{"compound": "cubic Mg3 O1 Pb1", "space_group": "#221", "method": "PBEsol", "logarithmic mean energy of the phonons that couple [meV]": 13.0, "product of λ and the phonons' mean square energy [meV²]": 90}